Simulation summary

PBEsol gives Ag2FeSnS4 (Fmm2, orthorhombic) a unit cell volume (Z = 4) of 698.0 Å³. PBEsol gives Ag5HF4 (R-3m, rhombohedral) a cell volume V (hexagonal axes, Z = 3) of 387.4 Å³ and a volume per atom of 12.91 Å³. N12 gives Ba2ZnAl (Imm2, orthorhombic) a volume of the unit cell (8 atoms) of 247.3 Å³. r²SCAN+rVV10 gives MgNi2Bi (Amm2, orthorhombic) a cell volume V of 413.3 Å³ and a number of atoms in the cell of 24. r2SCAN predicts that BiI2Cl (C2/m, monoclinic) has a unit-cell volume of 668.6 Å³, a number of atoms in the cell of 16 and a volume per atom of 41.79 Å³. r2SCAN gives MgTe (R3m) a unit cell volume (hexagonal axes) of 608.4 Å³ and a number of formula units Z of 9. MACE-MPA-0 (machine-learned potential) gives MgAl2HfO6 (P4/mmm, tetragonal) a cell volume (10 atoms) of 97.15 Å³. PBE predicts that YInAlN3 (P3m1, trigonal) has a unit cell volume of 72.56 Å³ and a number of formula units Z of 1. r2SCAN gives Zn2GaPN4 (I-4, tetragonal) a volume of the unit cell of 169.6 Å³ and a number of atoms in the cell of 16. PET-OMat-S (machine-learned potential) predicts that MnTe (P42/mnm) (remark: not the ground state) has a unit cell volume of 270.7 Å³ and a number of formula units Z of 4. SevenNet-l3i5 (machine-learned potential) predicts that ZnAl (P4/mmm, tetragonal) has a unit cell volume (Z = 1) of 31.78 Å³ and a volume per atom of 15.89 Å³. PET-OMat-S (machine-learned potential) gives CdZnSeS (R3m) a cell volume (hexagonal axes) of 298.2 Å³ and a number of formula units Z of 3. r2SCAN predicts that Pb2CdSeTe2 (C2/m, monoclinic) has a volume of the unit cell (Z = 4) of 747.2 Å³. r2SCAN predicts that BaSr5Ag (P21/m, monoclinic) has a cell volume of 715.1 Å³ and a number of formula units Z of 2. PET-OMat-S+D3(BJ) (machine-learned potential) gives PbGeAs2 (R3m, rhombohedral) a unit cell volume (hexagonal axes) of 361.9 Å³ and a number of atoms in the cell of 12. PBE predicts that PbI2 (Cmce) has a cell volume (12 atoms) of 606.6 Å³. r2SCAN gives LiMgIn2S4 (Imma, orthorhombic) a unit cell volume of 623.4 Å³ and a number of formula units Z of 4. rev-vdW-DF2 gives Sb4SeSTe4 (Pm, monoclinic) a cell volume V of 307.6 Å³ and a number of formula units Z of 1. PBE gives NbMoV2S8 (Pmmm, orthorhombic) a cell volume V (12 atoms) of 223.6 Å³. PBE+U gives Co2CrO5 (Cmcm) a unit cell volume of 327.4 Å³ and a number of formula units Z of 4. r²SCAN+D3(BJ) gives Nb8Al (Fmmm, orthorhombic) a volume of the conventional unit cell of 629.9 Å³ and a number of atoms in the cell of 36. r²SCAN+SOC gives CaWF6 (P312, trigonal) a conventional cell volume of 120.9 Å³, a number of formula units Z of 1 and a volume per atom of 15.12 Å³. PET-OMAD-S (machine-learned potential) gives Ag2AlBS4 (C2, monoclinic) a unit cell volume (Z = 2) of 290.3 Å³. r2SCAN predicts that ZnRhSnS4 (Imma, orthorhombic) has a unit cell volume of 548.2 Å³ and a number of atoms in the cell of 28. r2SCAN gives LiAlBPN4 (I-4) a conventional cell volume (16 atoms) of 133.1 Å³. r2SCAN predicts that Tl2Ca3O6 (Pbam) has a volume of the conventional unit cell of 621.3 Å³ and a number of formula units Z of 4. MS-PBEl gives Zn4S2SeTe (Amm2) a volume of the unit cell (16 atoms) of 367.4 Å³ and a volume per atom of 22.96 Å³. r2SCAN predicts that Ca2IrNi3P4 (P-4m2, tetragonal) has a volume of the unit cell of 147.0 Å³ and a number of formula units Z of 1. HSE06+D3 predicts that CO2 phase III (remark: doubtful: two programs disagree under rVV10) has a cell volume (12 atoms) of 181.9 Å³. r²SCAN+rVV10 gives CaAg2Te2 (Pnma, orthorhombic) a unit cell volume (Z = 4) of 540.2 Å³. MS-B86bl gives BiO2 (I41/amd, tetragonal) a unit-cell volume (12 atoms) of 216.0 Å³ and a volume per atom of 18.00 Å³. mBEEF gives L12 Pd3Sn (Pm-3m) a unit-cell volume of 62.96 Å³ and a number of atoms in the cell of 4.